Simulation summary

| Crystal | Symmetry | Functional | Result |
|---|---|---|---|
| Ta2RuNi5 | Cmmm | N12 | cell volume 197.7 Å³; number of atoms in the cell 16 |
| ZnMg3SeTe3 | Pm | BEEF-vdW | volume of the unit cell (8 atoms) 254.3 Å³; volume per atom 31.78 Å³ |
| Rh5Y4Sr | P4/mmm | DFT (r2SCAN) | cell volume V 205.8 Å³; number of atoms in the cell 10 |
| Sc5RuAu4 | P4/mmm | DFT (r2SCAN) | volume of the unit cell (10 atoms) 187.2 Å³ |
| AuAgRbCsCl6 | F-43m | MACE-MPA-0 (machine-learned potential) | cell volume 1117 Å³; number of atoms in the cell 40 |
| GaAl4PAs4 | R3m | GFN1-xTB (tight binding) | unit cell volume (hexagonal axes) 658.1 Å³; number of formula units Z 3 |
| AlMgSr2N3 | C2/c | DFT (r2SCAN) | unit cell volume 845.6 Å³; number of formula units Z 8; volume per atom 15.10 Å³ |
| NaInO | P4/mmm | r2SCAN+rVV10 | conventional cell volume (3 atoms) 48.35 Å³ |
| NiGe | P6_3/mmc | hybrid DFT (HSE06) | unit cell volume (Z = 2) 54.78 Å³ |
| Fe2VTi | P4/mmm | MACE-MPA-0 (machine-learned potential) | unit cell volume 49.43 Å³; number of atoms in the cell 4 |
| Li2MgB2 | R-3m | r2SCAN+rVV10 | volume of the unit cell (hexagonal axes, 15 atoms) 202.2 Å³; volume per atom 13.48 Å³ |
| ZrNiGe | Pnma | PET-OMat-S (machine-learned potential) | cell volume 188.7 Å³; number of formula units Z 4 |
| NbTa4TiC6 | Cm | PET-OMAD-S (machine-learned potential) | cell volume V 259.1 Å³; number of formula units Z 2 |
| Zn3CdMgTe5 | R3m | r2SCAN+D3(BJ) | volume of the conventional unit cell (hexagonal axes, 30 atoms) 908.9 Å³ |
| Al2Pd7IrCa2 | Pmmm | revTPSS | unit cell volume 188.6 Å³; number of formula units Z 1 |
| NiScP | P2_1/m | DFT (r2SCAN) | volume of the unit cell 248.6 Å³; number of atoms in the cell 18 |
| MgZn2N2 | P-3m1 | r2SCAN+D3(BJ) | unit cell volume (5 atoms) 53.45 Å³ |
| AgW2Ta | Fm-3m | WC | volume of the conventional unit cell 263.1 Å³; number of formula units Z 4 |
| GeF3 | P21/m | PBE0 | unit-cell volume (Z = 4) 267.4 Å³; volume per atom 16.71 Å³ |
| GaLaCa2N | P4/mmm | PET-MAD-S 1.6 (machine-learned potential) | cell volume V 118.5 Å³; number of formula units Z 1 |
| GaInCu2O4 | P-3m1 | DFT (LDA) | conventional cell volume (8 atoms) 96.56 Å³; volume per atom 12.07 Å³ |
| AlGaCuHf | Pmmm | DFT (r2SCAN) | unit cell volume (4 atoms) 62.76 Å³ |
| In2Au2Sb | P3m1 | DFT (PBEsol) | volume of the conventional unit cell 119.2 Å³; number of formula units Z 1 |
| Ru2AlTi | P4/mmm | DFT (PBEsol) | volume of the unit cell 54.67 Å³; number of formula units Z 1 |
| AlIn3P4 | R-3m | r2SCAN+D4 | unit cell volume (hexagonal axes) 463.9 Å³; number of formula units Z 3; volume per atom 19.33 Å³ |
| Cu2Fe | Fm-3m | PET-OMat-S (machine-learned potential) | unit cell volume 172.2 Å³; number of atoms in the cell 12 |
| La3V2O12As | C2/c | DFT (r2SCAN) | volume of the unit cell 966.2 Å³; number of atoms in the cell 72 |
| Ti4Bi4CaO15 | Cmc2_1 | hybrid DFT (HSE06) | unit-cell volume (96 atoms) 1211 Å³ |
| Ga2InN2As | P3m1 | DFT (r2SCAN) | unit cell volume (6 atoms) 97.50 Å³; volume per atom 16.25 Å³ |
| PtEr | P6_3/mmc | DFT (PBEsol) | unit-cell volume 88.64 Å³; number of atoms in the cell 4 |
| BiNa2Cs | P-3m1 | r2SCAN+rVV10 | volume of the unit cell (8 atoms) 305.3 Å³ |
| half-Heusler LuNiBi | F-43m | DFT (PBE) | unit cell volume 264.7 Å³; number of formula units Z 4; volume per atom 22.06 Å³ |